Simulation summary

- RbTlCaBr<sub>4</sub> (I4mm): r2SCAN+rVV10 volume of the unit cell (14 atoms) 518.4 Å³, volume per atom 37.03 Å³